First-principles data

Ti4Nb5O9 in Pmmm
functional: r²SCAN
density: 6.20 g/cm^3
decomposition energy (negative if stable): 47 meV/atom
E_coh per atom: 6.70 eV atom⁻¹
Fermi-level density of states: 0.27 per eV per atom

Ni3Cu4Al8 in Pm-3m
functional: GGA-PBE
V/N: 13.3 A^3/atom